First-principles data

Q: What does r2SCAN meta-GGA give for La<sub>3</sub>Cu<sub>2</sub>Ag<sub>2</sub> [C2/m, monoclinic]?
A: The mean Bader charge on lanthanum atoms is 1.33 e, the mean Bader charge on copper atoms is -0.81 e and the mean Bader charge on silver atoms is -1.19 e.

Q: What does derived from HSE06, and from the study of doping limits (r2SCAN, against HSE06's band edges) give for ordered Cd<sub>0.5</sub>Zn<sub>0.5</sub>SiSb<sub>2</sub> [I-4, tetragonal]?
A: The separation of the n-type and p-type Fermi-level pinning energies is 0.53 eV.

Q: What does HSE06+D3 give for CoTa<sub>2</sub>O<sub>6</sub> [P4<sub>2</sub>/mnm, tetragonal] (remark: D3 may have made this false; in its own antiferromagnetic order)?
A: The magnetic moment is 0.00 μB/atom.

Q: What does r2SCAN meta-GGA give for CeMgRuRh [Pmmm, orthorhombic]?
A: The electric field gradient V<sub>zz</sub> at Mg is -0.61 ×10²¹ V/m², the asymmetry parameter of the electric field gradient at Mg is 0.26, the absolute value of eQV_zz/h at the magnesium nucleus is 2.94 MHz, the highest ν<sub>NQR</sub>(Mg) is 0.870 MHz, the electric field gradient V<sub>zz</sub> at Ru is -11.5 ×10²¹ V/m² and the asymmetry parameter of the electric field gradient at Ru is 0.47.

Q: What does r2SCAN, for the best-conducting or the mean polarisation give for TiW<sub>3</sub>Re<sub>2</sub> [P-3m1, trigonal] (remark: above a zero of ε1 at 0.59 eV that is too damped to count)?
A: The lowest plasmon energy for the most conductive or the average polarisation is 16.11 eV.

Task: estimate the r2SCAN+SOC result for YZrCo2 [Amm2].
Answer: magnetocrystalline anisotropy constant 0.25 MJ/m³ and magneto-crystalline anisotropy energy E<sub>MCA</sub> 0.059 meV per magnetic atom

Q: What does GGA-PBEsol give for CaRu<sub>2</sub>Al<sub>3</sub> [P4/mmm, tetragonal]?
A: The D(E) averaged from about 0.2 eV below to about 0.2 eV above E<sub>F</sub> is 0.588 states/eV per atom, the Hill shear modulus is 72.72 GPa, the Young's modulus E in the Hill approximation is 179.2 GPa, the elastic stiffness constant C<sub>11</sub> is 221.6 GPa, the elastic stiffness constant C<sub>12</sub> is 69.17 GPa and the elastic stiffness constant C<sub>13</sub> is 73.09 GPa.

Task: estimate the rev-vdW-DF2 result for LiB13C2 [Imma].
Answer: ΔH<sub>f</sub> -0.18 eV/atom

Task: estimate the r2SCAN+rVV10 result for Bi<sub>3</sub>OTe<sub>3</sub> [P6<sub>3</sub>/m, hexagonal].
Answer: D<sub>calc</sub> 7.48 g/cc, energy above the convex hull of competing phases 133 meV atom⁻¹, atomisation energy per atom 2.94 eV/atom and N(E<sub>F</sub>) 0.17 per eV per atom

Task: estimate the r2SCAN+U result for TiVO<sub>3</sub> [R3c, rhombohedral].
Answer: absolute value of eQV_zz/h at the vanadium nucleus 1.60 MHz, highest ν<sub>NQR</sub>(V) 0.344 MHz, electric field gradient V<sub>zz</sub> at O -2.72 ×10²¹ V/m², asymmetry parameter of the electric field gradient at O 0.18, absolute value of eQV_zz/h at the oxygen nucleus 1.68 MHz and highest ν<sub>NQR</sub>(O) 0.502 MHz

Q: What does PET-OMat-S (machine-learned potential) give for MnNi<sub>5</sub>Ga<sub>4</sub> [P4/mmm, tetragonal]?
A: The elastic stiffness constant C<sub>44</sub> is 81.35 GPa and the Poisson's ratio ν<sub>H</sub> in the Hill approximation is 0.386.

Task: estimate the r2SCAN meta-GGA result for Pd<sub>7</sub>S<sub>4</sub> [P2<sub>1</sub>2<sub>1</sub>2, orthorhombic].
Answer: Pd 4d orbital occupancy per atom 9.1, DOS-weighted average of E − E<sub>F</sub> over occupied Pd 4d states -2.89 eV, S 3p orbital occupancy per atom 4.4 and DOS-weighted average of E − E<sub>F</sub> over occupied S 3p states -4.76 eV

Task: estimate the r2SCAN+rVV10 result for tin indium gallium aluminum oxide glass (In/(Sn+In+Ga+Al) = 0.2, Ga/(Sn+In+Ga+Al) = 0.14, Al/(Sn+In+Ga+Al) = 0.09) (remark: a learned potential made the glass; this method failed its lab check; its conductivities tend to be low).
Answer: thermal conductivity (Allen-Feldman, 300 K) 0.808 W/(m·K) and thermal diffusivity at 300 K 0.324 mm²/s

Task: estimate the r2SCAN+U result for MgMn4Ta4Nb4O24 [P1].
Answer: effective mass m<sub>n</sub>* for electrons 19° away from [1−10] 3.0 m_0 and effective mass of electrons at an angle of 22° to the normal of the (100) plane 3.1 m_0

Q: What does r2SCAN+rVV10 give for the (10-2) surface of In<sub>4</sub>Bi<sub>3</sub> [P2<sub>1</sub>/m, monoclinic]?
A: The workfunction is 4.36 eV.

Q: What does r2SCAN meta-GGA give for ZrMnFeP<sub>2</sub> [I-4m2, tetragonal]?
A: The mean imaginary dielectric constant ε₂ due to interband transitions at wavelengths of 800 to 2500 nm is 31.

As measured, W on ZnO has a Schottky barrier for electrons of 0.49 eV ((0001) face, UV ozone cleaned, air exposed; ideality factor 3.2, I-V).
Task: estimate the r2SCAN+rVV10 with HSE06 band edges result for W(110) on ZnO(10−10) (wurtzite structure).
Answer: n-type SBH -0.166 eV

Q: What does rVV10 give for ScOCl [C2/m]?
A: The electron band mass is 3.40 m_0.

Task: estimate the r2SCAN meta-GGA result for HfRuPtCu [Pmmm, orthorhombic].
Answer: calculated band gap including spin-orbit coupling 0.00 eV

Q: What does r2SCAN meta-GGA give for Y<sub>2</sub>Cu<sub>4</sub>P<sub>5</sub> [I4/mmm, tetragonal]?
A: The Y 4d orbital occupancy per atom is 2.2, the Cu 3d orbital occupancy per atom is 9.7, the DOS-weighted average of E − E<sub>F</sub> over occupied Cu 3d states is -3.51 eV, the P 3p orbital occupancy per atom is 3.9 and the DOS-weighted average of E − E<sub>F</sub> over occupied P 3p states is -3.72 eV.

Q: What does r2SCAN meta-GGA give for Cs2KRuF6 [Fm-3m]?
A: The energy above the hull (EAH) is 0.0 meV atom⁻¹, the atomisation energy per atom is 4.04 eV/atom and the D<sub>calc</sub> is 4.59 g/cc.

Q: What does r2SCAN meta-GGA give for ScIrZn [P-62m]?
A: The average volume per atom is 16.4 Å³ per atom.

Q: What does HSE06 hybrid DFT give for the (010) surface of YCuO<sub>3</sub> [Pbcm, orthorhombic] (outermost layer YO<sub>2</sub>, subsurface Cu, from the bulk band edges)?
A: The surface ionization potential is 6.98 eV.

Task: estimate the r2SCAN meta-GGA result for Ta4Pt5Sn5 [I-4].
Answer: mean atoms-in-molecules (AIM) basin volume for Ta 15.4 Å³, mean atoms-in-molecules (AIM) basin volume for Pt 26.0 Å³ and mean atoms-in-molecules (AIM) basin volume for Sn 21.8 Å³